Calculated properties

## cubic YbLiRb2Cl6 (Fm-3m, no. 225)
HSE06 hybrid DFT results
theoretical E_g^dir: 3.56 eV

## hexagonal ScBeLa3S7 (P63, no. 173), temp. 300 K
r2SCAN meta-GGA results
κ_ph ∥ a: 1.8 W/mK
phonon thermal conductivity along b: 1.8 W/mK
c-axis lattice thermal conductivity: 3.1 W/mK